DFT results

Ba7Ti2Nb4O21 (No. 166)
functional: DFT-r2SCAN
avg. Bader vol. (Ba): 21.5 Å³
avg. Bader vol. (Ti): 7.2 Å³
avg. Bader vol. (Nb): 9.2 Å³
avg. Bader vol. (O): 13.1 Å³